According to vdW-DF-C09, Mg6MnO8 (Fm-3m) has a largest spin moment on one atom of 2.731 μB.
According to r2SCAN, Ni6Pt5 (P1) has an elastic constant (C45) of -3.8 GPa, an elastic constant (C46) of -4.6 GPa and an elastic constant (C56) of -11.6 GPa.
According to r²SCAN+SOC, Al2SbP (I-42d) has a undoped Seebeck coefficient (900 K) of -277 μV/K.
According to HSE06, Pb3Ge5 (Amm2) has a density of states within about 0.2 eV of the Fermi level of 0.120 states/eV per atom.
At the HSE06 level, migration of the Zn_Y–V_Y pair in bixbyite yttrium oxide (-4 charge state) (remark: The guest and the vacancy have formal charges of one sign, so they may repel, and be kept together only by the definition) shows a migration barrier (in all three dimensions) of 2.50 eV.
At the r²SCAN+rVV10 level, C16H14N2S3 (P-1) shows a volume of 10.5 Å³/atom.
At the r2SCAN level, La5Co2Sn (I4/mcm) shows a sizes of spin moments (with spin-orbit coupling, Co) of 1.15 μB.
At the HSE06 level, a vacancy–hafnium defect pair (V_Si–Hf_Si) in low quartz (silica) (remark: a lower state of Hf_Si–v_Si(+1) may be missing; Hf_Si–v_Si can rearrange into a lower defect) shows a binding energy (positive if they attract) (Hf_Si(0) + v_Si(0) + h⁺ → Hf_Si–v_Si(+1)) of 3.40 eV.